First-principles data

C14H16Cl2N2O6 (P-1), at a pressure of 2 GPa by rVV10 → directionally averaged hole effective mass (harmonic mean) 3.977 mₑ
AgBa2F8 (Immm) by r2SCAN → B/G 2.31, longitudinal wave velocity 3.80 km s⁻¹, v_t 1.99 km s⁻¹, Debye velocity 2.23 km s⁻¹, Debye temperature T_D 267 K, minimal lattice thermal conductivity (k_min) 0.70 W/m·K
FeMn2Ge3 (Cmmm) by r2SCAN → unscreened free-carrier plasma energy ħω_p 4.31 eV, smallest principal Drude plasma energy ħω_p 2.48 eV, lowest plasmon energy 18.52 eV, solar absorptance at zero transmittance 46 %, visible light transmittance of a 10 nm film 23 %, hyperbolic bandwidth 0.00 eV
InCu4Cr (F-43m) by PBEsol → E_f 0.13 eV per atom
HfPtBa2O6 (Fm-3m) by r2SCAN → m_e* 0.52 mₑ
PdRhCa2 (P4/mmm) by r2SCAN → plasma frequency 5.22 eV, RMS Fermi velocity 7.59 ×10⁵ m/s, ρ_0λ product 14.9 ×10⁻¹⁶ Ω m², lowest plasma frequency ω_p 4.67 eV, highest plasma frequency ω_p in any direction 6.17 eV, ρλ product along the best axis 11.8 ×10⁻¹⁶ Ω m²
SnSc3O (Pm-3m) by r2SCAN → electronic density of states near the Fermi level (within about 0.2 eV) 0.954 states/eV per atom
Tl2Sn2S5 (C2/c) by r2SCAN+rVV10 → hole effective mass at 8° from the c axis 0.50 mₑ, hole effective mass along [010] 1.4 mₑ, hole mass 8° off the bc-plane normal 4.4 mₑ
strontium selenogallate (SrGa2Se4) (Cccm) by HSE06 → theoretical E_g (direct) 2.90 eV, theoretical energy gap including spin-orbit interaction 2.76 eV
Ca3Cu2O5 (Immm), -0.5% biaxial strain in the (010) plane by LDA → electronic density of states near the Fermi level (within about 0.2 eV) 0.226 states/eV per atom
Ag2BaS2(0001) covered by CaAgAs(10-10) by r2SCAN+rVV10 → ideal work of separation (W_sep) 1.39 J/m2, shortest interatomic distance across the interface 2.67 Å, interface dipole potential -1.41 eV
InZn2NaTe4 (Pmn21) by r2SCAN → mean atomic volume 33.1 Å^3/atom
Ti2Tb2O5S2 (I4/mmm), interstitial H atom, in the growth limit that most favours this defect by r2SCAN with HSE06 band edges → midgap formation energy 1.05 eV
Ti2Co3Al (P4/mmm), neutral Co vacancy (next to 4 Al and 4 Ti), 24-atom cell by MVS → electronic density of states near the Fermi level (within about 0.4 eV) 0.571 states/eV per atom, electron spin polarization in an energy window around E_F 36.49 %, net magnetic moment of the simulation cell (spin only) 7.03 μ_B, maximum local spin moment 1.367 μ_B
Zr3N (Cmme) by r2SCAN → interband contribution to ε_2 at 3 eV 11, interband contribution to ε_2 at 5 eV 8.1
ScCoCu2O5 (C2/m) by r2SCAN+U → mean atomic volume 11.1 Å^3/atom